Within r2SCAN, Mg3AgZn2 (Cmmm) is found to have an electrons per atom (filled shells, Ag 4d) of 9.9, a band centre from the Fermi level (filled shells, Ag 4d) of -5.59 eV, an electrons per atom (filled shells, Zn 3d) of 10 and a band centre from the Fermi level (filled shells, Zn 3d) of -7.72 eV. Within r2SCAN, Sn₂NiLa₂ (C2/m) is found to have an electrons per atom (filled shells, Sn 5s) of 1.3, a band centre from the Fermi level (filled shells, Sn 5s) of -7.44 eV, an electrons per atom (filled shells, Sn 5p) of 2.9 and a band centre from the Fermi level (filled shells, Sn 5p) of -2.13 eV. Zn₂Au₄MgLa (R3̄m) was studied in r2SCAN, where its electrons per atom (filled shells, La 5d) equals 2.3, its band centre from the Fermi level (filled shells, La 5d) equals -2.48 eV, its electrons per atom (filled shells, La 4f) equals 0.2, its band centre from the Fermi level (filled shells, La 4f) equals -2.24 eV, its electrons per atom (filled shells, Au 5d) equals 9.7 and its band centre from the Fermi level (filled shells, Au 5d) equals -4.92 eV. SrBr2 (P4/n) was studied in r2SCAN+rVV10, where its electrons per atom (filled shells, Br 4p) equals 5.8 and its band centre from the valence band top (filled shells, Br 4p) equals -1.35 eV. YSn2Bi (P4/mmm) was studied in r2SCAN+rVV10, where its electrons per atom (filled shells, Y 4d) equals 2.1, its band centre from the Fermi level (filled shells, Y 4d) equals -2.89 eV, its electrons per atom (filled shells, Sn 5s) equals 1.6, its band centre from the Fermi level (filled shells, Sn 5s) equals -6.98 eV, its electrons per atom (filled shells, Sn 5p) equals 2.5 and its band centre from the Fermi level (filled shells, Sn 5p) equals -3.13 eV. Within r2SCAN, Ni2CoSb (P4/mmm) is found to have an electrons per atom (filled shells, Sb 5p) of 3.6 and a band centre from the Fermi level (filled shells, Sb 5p) of -5.25 eV. Cu₄PdSr (F4̄3m) was studied in r2SCAN, where its electrons per atom (filled shells, Pd 4d) equals 9.6, its band centre from the Fermi level (filled shells, Pd 4d) equals -2.36 eV, its electrons per atom (filled shells, Cu 3d) equals 9.8 and its band centre from the Fermi level (filled shells, Cu 3d) equals -2.95 eV. SnCoTi₁₀Sb₄ (I422) was studied in r2SCAN, where its electrons per atom (filled shells, Sn 5p) equals 3.3, its band centre from the Fermi level (filled shells, Sn 5p) equals -3.21 eV, its electrons per atom (filled shells, Sb 5s) equals 1.5, its band centre from the Fermi level (filled shells, Sb 5s) equals -10.41 eV, its electrons per atom (filled shells, Sb 5p) equals 3.8 and its band centre from the Fermi level (filled shells, Sb 5p) equals -3.80 eV.